BaAgI3 (C2/m)
functional: r2SCAN meta-GGA
volume of the conventional unit cell: 833.4 Å³
number of atoms in the cell: 20
volume per atom: 41.67 Å³

PtTeSe (Pmn2_1, orthorhombic)
functional: r2SCAN+SOC
unit-cell volume: 141.0 Å³
number of formula units Z: 2

GeC (P6_3/mmc, hexagonal)
functional: rev-vdW-DF2
conventional cell volume (4 atoms): 64.96 Å³
volume per atom: 16.24 Å³

ilmenite-type MgSnO3 (R-3, rhombohedral)
functional: rigid-ion Morse (force field)
unit cell volume (hexagonal axes, Z = 6): 343.6 Å³

RbLiMgSe2 (I-4m2)
functional: r2SCAN+D3(BJ)-ATM
unit cell volume: 256.5 Å³
number of atoms in the cell: 10

CsCl-type NiAl
functional: GGA-PBEsol
unit cell volume: 23.55 Å³
number of formula units Z: 1

Rb4Au2O (C2/m, monoclinic)
functional: GGA-PBEsol
volume of the unit cell (14 atoms): 446.4 Å³
volume per atom: 31.89 Å³

face-centered cubic Ti
functional: GFN1-xTB (tight binding)
volume of the unit cell: 73.20 Å³
number of atoms in the cell: 4